r2SCAN+U gives Mn2TiRuO6 (R-3, no. 148) (remark: the magnetic order is undecided) a magnetization M of 0.00 μB per atom.

DFT (PBEsol) gives Li2ZrN2 (P-3m1) (+1.6% biaxial strain in the (0001) plane) a CBM effective mass of 0.81 mₑ.